At the r2SCAN meta-GGA level, distorted antiperovskite Ca3AsN shows a hole Fröhlich coupling constant of 1.2 and a Fröhlich α for electrons of 1.2.
In the lab, Sc0.5Ti0.5B2 (alloy, P6/mmm) shows a Debye temperature of 1060 K (calorimetric). At the r2SCAN meta-GGA level, ScTiB4 in P6/mmm, hexagonal (remark: metallic, and in good metals electrons carry most of the heat) shows an electronic part of the thermal conductivity at 300 K derived from the electrical resistivity via the W–F law of 100 W/m-K, a ratio of bulk modulus to shear modulus of 0.94, a longitudinal acoustic velocity of 11.6 km s⁻¹, a speed of sound (transverse waves) of 7.67 km s⁻¹, a mean sound speed of 8.39 km s⁻¹, a Debye temp. of 1190 K and a κ_min of 3.4 W/m-K.
At the HSE06 hybrid DFT level, Fr2CaSnCl6 in Fm-3m, cubic shows a calculated direct band gap of 4.47 eV, a calculated electronic band gap Eg with SOC included of 4.38 eV and a calculated min. direct gap (incl. SOC) of 4.38 eV.
According to a dielectric-dependent hybrid + spin-orbit coupling, the β-(Al0.25Ga0.75)2O3/β-AlIn0.25Ga0.75O3 heterojunction on β-AlIn0.25Ga0.75O3(001) has a band offset CBM(β-AlIn0.25Ga0.75O3) − CBM(β-(Al0.25Ga0.75)2O3) of 0.149 eV, a calculated Eg(β-(Al0.25Ga0.75)2O3) of 5.475 eV and a calculated Eg(β-AlIn0.25Ga0.75O3) of 5.753 eV.
According to r2SCAN meta-GGA, Cr3Ir in Pm-3n has a smallest chromium–chromium separation d_min of 2.36 angstrom and a NN Cr–Ir separation of 2.64 angstrom.
At the r2SCAN+U level, Ni2GaO2(BO3) in Pbam shows a specific heat at constant volume at 298 K of 0.554 J/g·K.
According to DFT (PBEsol), YTlSeTe in P-6m2, hexagonal (remark: without LO-TO splitting) has a highest phonon wavenumber at q = 0 (without LO–TO splitting) of 207 cm^-1.
According to r2SCAN meta-GGA, Sr2PdCuGa4 in Amm2, orthorhombic has a λ at the reflectance dip of 510 nm and a dip reflectance of 43 %.
According to r2SCAN+D3(BJ)-ATM, RbF2 in I4/mmm, tetragonal (remark: doubtful: the average over energy may be far from the value at the Fermi level itself, and can even change the other way) has a density of states within about 0.4 eV of the Fermi energy of 0.864 states/eV per atom.
According to HSE06 + spin-orbit coupling, holes in Ba3Cd2Sb4 in C2/m has a highest power factor normalised by the relaxation time at 300 K of 3.8 ×10¹⁰ W/(m K² s), a highest power factor normalised by the relaxation time at 600 K of 9.4 ×10¹⁰ W/(m K² s) and a highest power factor normalised by the relaxation time at 900 K of 11 ×10¹⁰ W/(m K² s).
According to r2SCAN+rVV10, BaMnS2 in Cmcm, orthorhombic (at 300 K) has a κL ∥ a (within one 100 nm grain) of 1.7 W/m-K, an intragrain lattice thermal conductivity along b for a grain size of 100 nm of 1.0 W/m-K and a κL ∥ c (within one 100 nm grain) of 1.0 W/m-K.
According to r2SCAN meta-GGA, Nb5Mo4Cr in P4/mmm has a Fermi-level DOS projected onto Nb 4d orbitals (per eV per Nb atom) of 0.46, a Fermi-level DOS projected onto Mo 4d orbitals (per eV per Mo atom) of 0.61 and a Fermi-level DOS projected onto Cr 3d orbitals (per eV per Cr atom) of 1.09.
At the r2SCAN+U level, Rb5LiNiSi2O8 in C2/c, monoclinic shows an energy above the hull (EAH) of 19 meV/atom and a theoretical density of 3.77 g/cm^3.
According to r2SCAN meta-GGA, Sc4RhZnGa2 in R-3m, rhombohedral has a V/N of 18.1 Å³/atom.
At the r2SCAN meta-GGA level, MgH2Se2O8 in P2_1/c, monoclinic (at 300 K) shows a 90% quantile of the κL-weighted phonon frequency distribution of 193 cm^-1.
According to r2SCAN meta-GGA, Cu5Ga2Al3O10 in R-3m, rhombohedral has a modulus of rigidity of 78 GPa and a tensile modulus of 205 GPa.